DFT results

* La4AgPdSn8 (Cm, no. 8): r²SCAN mean distance from the Ag site to its 5 nearest neighbours 2.756 Å
* Cs2LiAg3F6 (C2, no. 5): r²SCAN mean distance from the Ag site to its 5 nearest neighbours 2.384 Å